formula & symmetry & functional & E_above_hull [meV/atom] & cohesive energy E$_c$ [eV atom⁻¹] & total DOS at the Fermi energy [per eV per atom] & unrenormalised electronic heat capacity coefficient [mJ/(mol K²)] & density ρ [g/cm^3] & ΔH$_f$ (incl. SOC) [eV atom⁻¹] \\
\hline
Sr$_2$CaPtO$_6$ & #14 & DFT (r2SCAN) & 26 & 5.00 & 0.38 & 8.9 & 6.09 & -2.180 \\
WMoCr$_2$ & #123 & DFT (r2SCAN) & 167 & 4.98 & 0.46 & 4.32 & 11.69 & 0.168 \\